{"formula": "Pd6Te", "sg": "R-3m", "xc": "DFT-r2SCAN", "unit cell volume (hexagonal axes) [Å³]": 335.0, "number of formula units Z": 3}
{"formula": "Y2TeS", "sg": "R-3m", "xc": "DFT-HSE06", "unit cell volume (hexagonal axes, 12 atoms) [Å³]": 297.0}